| compound | space group | functional | −ε′/ε″ (633 nm) | reflectivity at 633 nm [%] | reflectance contrast between polarisations at 633 nm [points] |
|---|---|---|---|---|---|
| rhombohedral Sb$_4$Te$_3$ | R$\bar{3}$m, No. 166 | r2SCAN+rVV10 | 0.23 | 72 | 1 |
| Hg₄ScH₃ | P3m1, trigonal | r2SCAN+rVV10 | 0.00 | 60 | 6 |